{"formula": "La2AuZn5", "sg": "Cmcm", "xc": "DFT-r2SCAN", "ΔE_hull [meV atom⁻¹]": 15, "E_coh per atom [eV/atom]": 2.82, "density of states at the Fermi level [per eV per atom]": 0.61, "γ_band [mJ/(mol K²)]": 11.60, "density [g/cm^3]": 8.02, "heat of formation with spin-orbit effects included [eV/atom]": -0.498}
{"formula": "Nd5Zr3Ni16As12", "sg": "P-62m", "xc": "DFT-r2SCAN", "ΔE_hull [meV atom⁻¹]": 0.0, "density of states at the Fermi level [per eV per atom]": 0.50, "γ_band [mJ/(mol K²)]": 42.5, "density [g/cm^3]": 8.36}
{"formula": "Sc4Rh7Sb6", "sg": "Im-3m", "xc": "DFT-r2SCAN", "ΔE_hull [meV atom⁻¹]": 26, "E_coh per atom [eV/atom]": 4.95, "density of states at the Fermi level [per eV per atom]": 0.51, "γ_band [mJ/(mol K²)]": 20.2, "density [g/cm^3]": 8.68, "heat of formation with spin-orbit effects included [eV/atom]": -0.857}
{"formula": "LiTa3B8", "sg": "P6/mmm", "xc": "DFT-r2SCAN", "ΔE_hull [meV atom⁻¹]": 62, "E_coh per atom [eV/atom]": 6.86, "density of states at the Fermi level [per eV per atom]": 0.21, "γ_band [mJ/(mol K²)]": 5.9, "density [g/cm^3]": 9.58, "heat of formation with spin-orbit effects included [eV/atom]": -0.608}